First-principles data

## Ta2O5 (space group Pbam)
SevenNet-l3i5+D3(BJ) (machine-learned potential) results
unit cell volume: 238.4 Å³
number of formula units Z: 2

## tetragonal Ta8 Zn1 (space group I4/mmm)
r²SCAN results
unit cell volume: 317.7 Å³
number of formula units Z: 2

## trigonal Au3 C6 K1 N6 Ni1 (space group P312)
r²SCAN results
unit cell volume: 308.5 Å³
number of formula units Z: 1
volume per atom: 18.15 Å³

## cubic B12 Ca1 La1 (space group Fm-3m)
r²SCAN results
unit cell volume: 569.0 Å³
number of formula units Z: 4

## rhombohedral In2 S5 Zn2 (space group R3m)
PBE+D3 results
unit cell volume (hexagonal axes, 27 atoms): 589.1 Å³

## orthorhombic Ca24 O32 Pd1 Sn3 (space group Amm2)
r2SCANh results
unit cell volume (120 atoms): 1703 Å³
volume per atom: 14.19 Å³

## tetragonal K2 Se6 Sn2 Zn1 (space group P4/ncc)
LDA results
unit cell volume: 1211 Å³
number of atoms in the cell: 44

## tetragonal La2 O6 Pb1 Sn1 (space group P4/mmm)
r²SCAN results
unit cell volume (10 atoms): 154.2 Å³
volume per atom: 15.42 Å³